{"compound": "D019 Fe3Sn", "space_group": "P63/mmc", "method": "PBEsol+DMFT", "Sommerfeld parameter γ [mJ/(mol K²)]": 185.80}
{"compound": "MnCoSi4", "space_group": "P4/mmm", "method": "PBEsol+DMFT", "Sommerfeld parameter γ [mJ/(mol K²)]": 11.016}
{"compound": "Co2Al5", "space_group": "C2/m", "method": "PBEsol+DMFT", "Sommerfeld parameter γ [mJ/(mol K²)]": 7.175}
{"compound": "cobalt monogermanide (CoGe)", "space_group": "Pnma", "system": "(100) slab, 5.4 Å thin film", "method": "PBEsol+DMFT", "Sommerfeld parameter γ [mJ/(mol K²)]": 30.06}
{"compound": "V3Al(110)", "space_group": "P4/mmm", "system": "4.3 Å thin film", "method": "PBEsol+DMFT", "Sommerfeld parameter γ [mJ/(mol K²)]": 18.784}
{"compound": "Ti6O(010)", "space_group": "Cmmm", "system": "8.1 Å thin film", "method": "PBEsol+DMFT", "Sommerfeld parameter γ [mJ/(mol K²)]": 37.772}
{"compound": "FeCoSi2", "space_group": "P4/mmm", "method": "PBEsol+DMFT", "Sommerfeld parameter γ [mJ/(mol K²)]": 13.904}
{"compound": "Ti2HfNbC4", "space_group": "P4mm", "system": "fixed Ti2TaNbC4 cell", "method": "PBEsol+DMFT", "Sommerfeld parameter γ [mJ/(mol K²)]": 4.408}
{"compound": "HfRhSn", "space_group": "Pnma", "method": "PBEsol+DMFT", "Sommerfeld parameter γ [mJ/(mol K²)]": 4.989}
{"compound": "SrIrRhO6", "space_group": "P-31m", "method": "PBEsol+DMFT", "Sommerfeld parameter γ [mJ/(mol K²)]": 22.887}
{"compound": "CoTi2Se4(110)", "space_group": "C2/m", "system": "10.0 Å thin film", "method": "PBEsol+DMFT", "Sommerfeld parameter γ [mJ/(mol K²)]": 37.156}
{"compound": "Y5Nb2O12", "space_group": "C2/m", "method": "PBEsol+DMFT", "Sommerfeld parameter γ [mJ/(mol K²)]": 4.22}